| Crystal | Space group | lab value | Theory | Anisotropic Eliashberg Tc (r2SCAN) [K] |
|---|---|---|---|---|
| CaNiBN | P4/nmm | superconducting temperature = 2.2 K (synthesized at high pressure) | anisotropic Eliashberg theory in r2SCAN | 0.7 |
| ThTc2Si2 | I4/mmm, #139 | - | anisotropic Eliashberg theory in r2SCAN | 5.4 |